Sr8AuP5 (I-4) by r²SCAN+rVV10 → shear modulus 26.1 GPa, E-modulus 64.8 GPa, negative ratio of transverse to axial strain 0.24, D_calc 4.40 g/cm^3, modulus of hydrostatic compression 42.0 GPa, A^U 0.47
Nb5Te4 (I4/m) by r2SCAN → shear modulus 42 GPa, E-modulus 107 GPa
copper chromate (P-1) by r²SCAN+U+rVV10 → shear modulus 30 GPa, E-modulus 74 GPa
ZrAl2Ge (I4/mmm) by r2SCAN → shear modulus 51 GPa, E-modulus 131 GPa